formula, symmetry, method, remark, total magnetic moment [μB per formula unit]
orthorhombic Ba2 Fe1 Nb1 O6, "Pmm2, #25", PBE, not the ground state, 4.09
orthorhombic Cu24 Ge7 Se1, "Imm2, #44", r2SCAN, -, 0.00
Na2InRhCl6, R3, PBEsol+SOC, another spin order may be lower, 1.99
rhombohedral Nb3 Sn2 Ti3, "R32, #155", r2SCAN, the magnetic order is undecided, 1.77
CdI2-type CoBr₂, -, LDA, -, 0.49
tetragonal Ba1 Ni1 P2 V1, "I4̄m2, #119", HSE06, -, 1.00
MgCrAs, P4/nmm, r2SCAN, -, 0.00
triclinic MoO₃·H₂O, "P1̄, #2", r2SCAN, -, 0.00
tetragonal Cu1 O1, "P4₂/mmc, #131", r2SCAN, -, 0.00
monoclinic Ag1 Cu3 Lu4 O12, "Pm, #6", r2SCAN, -, 0.00
MnAu, Pm-3m, PBEsol, not the ground state, 4.03
tetragonal Al2 Fe1 Mn1, "P4/mmm, #123", PBEsol, other calculations of this phase find no net moment, 2.46
hexagonal Au1 Li4 Mg1, "P6/mmm, #191", r2SCAN, -, 0.00
rhombohedral Cr1 O2 Tl1, "R3̄m, #166", r²SCAN+U+rVV10, -, 2.94
NiCuAuSe, I4/mmm, r²SCAN+rVV10, -, 0.00
trigonal Fe5 Ge1, "P3̄m1, #164", BEEF-vdW, -, 11.25
rock-salt FeN, -, r2SCAN, -, 0.00
tetragonal C1 Cs1 Li1 N2, "P4/nmm, #129", r²SCAN+rVV10, -, 0.00
monoclinic Cu2 Mg3 O12 P3, "C2/c, #15", r²SCAN+U, -, 0.00
cubic Mn3 Si1, "Pm3̄n, #223", OFR2, other calculations of this phase find no net moment, 2.24
tetragonal Co5 Mn1 Pd2, "I4/mmm, #139", PBEsol+SOC, another spin order may be lower, 12.70
tetragonal Au3 Cu1 Ta8, "P4/mmm, #123", r2SCAN, -, 0.00
monoclinic Fe2 H3 K1 Mo2 O10, "C2/m, #12", r²SCAN+U, -, 0.00
ReNa2Cl6, R-3, HSE06@PBE, not the ground state, 3.00
cubic Ca4 S1 Te3, "P4̄3m, #215", r²SCAN+rVV10, -, 0.00
trigonal Hf2 N3 Sr1, "P3̄m1, #164", r2SCAN, -, 0.00
hexagonal As2 Co1 Zr6, "P6̄2m, #189", r²SCAN+rVV10, -, 0.00
monoclinic Co1 O6 Si2 Zn1, "C2/c, #15", r²SCAN+U, -, 0.00
tetragonal Ca1 La1 O2, "I4₁/amd, #141", r2SCAN, -, 0.00
spinel MnCr₂S₄, -, r²SCAN+rVV10, not the ground state, 11.00
orthorhombic Ag2 Fe1 S4 Si1, "Fmm2, #42", Hartree-Fock, -, 0.00
orthorhombic Co1 Ga1 O4 Tl1, "Imma, #74", r²SCAN+U, -, 0.00